Computed values

MgCd3O4 (Pmmm, no. 47) | r2SCAN | formation energy from the elements -1.62 eV/atom
cubic BaTiO3 | HSE06 | calculated E_gap 3.22 eV [expt.: band gap 3.41 eV (thermal gap from high-temperature equilibrium conductivity (above 600 C), conductivity minimum vs PO2)]
cubic GaSb(110) contacted by fcc Cu(110) | r2SCAN+rVV10 with HSE06 band edges (remark: this method failed a lab check: a barrier's change between two metals on one substrate) | electron injection barrier 0.37 eV | hole injection barrier 0.24 eV [expt.: Cu on GaSb: Schottky barrier for electrons 0.47 eV (300 K, n-type; average where reported values spread)]
ZrTiVN3 (P-3m1), P-3m1 order with 0% unlike pairs | SevenNet-0 (machine-learned potential) | average volume per atom 10.1 Å³ per atom
TaVCo3Cu (R3m) | HSE06 (remark: doubtful: the cells may be in different spin or electronic states, so their differences needn't come from the stated change) | formation energy from the elements 0.44 eV/atom
Mn5Fe4Rh (P4/mmm, no. 123) | WC | net magnetization 1.60 μB/atom
Ga5Al3Sb4As4 (Amm2, no. 38), +3% uniaxial strain along [100], other dimensions held | PBEsol | frequency of the lowest Γ-point optical mode (negative values denote imaginary frequencies) 48.93 1/cm
Cs2SrCdBr6 (Fm-3m) | PBEsol (remark: doubtful) | hole effective mass (harmonic mean over directions) 1.343 m_e
MgSiPSb (I212121) | BEEF-vdW | electron band mass 0.20 m_e
ScZrSn (P4/nmm) | r2SCAN | average volume per atom 23.8 Å³ per atom
Ca3DySb3 (Cc) | r2SCAN+rVV10 (remark: 4f levels left out) | convex hull distance ΔE_hull 0.0 meV atom⁻¹ | ρ 5.25 g/cc | formation enthalpy with spin-orbit coupling -1.288 eV/atom
ZnZr3Ti2 (P4/mmm, no. 123) | HSE06 (remark: without LO-TO splitting) | highest-frequency Γ mode without LO–TO splitting 236 1/cm
Au2Al2Se3Te (C2, no. 5) | LDA | formation energy from the elements -0.40 eV/atom
NaMnSe2 (R-3m) | r2SCAN | lowest energy among non-FM spin configurations, referenced to FM 11 meV per magnetic atom
YSnSe (P4/nmm) | r2SCAN+rVV10 | bandgap calculated with spin–orbit coupling (SOC) 0.00 eV
glassy HfO2–Lu2O3–Ta2O5–La2O3 (80.2 mol% HfO2, 10.8 mol% Lu2O3, 5.4 mol% Ta2O5, 3.6 mol% La2O3) | r2SCAN (remark: a learned potential made the glass) | dielectric constant κ (static) 19.187